{"formula": "FeGaIrO6", "sg": "P-31c, No. 163", "xc": "r2SCAN+U", "mean spins within spheres (Fe) [μB]": 4.00, "mean spins within spheres (Ir) [μB]": 1.00}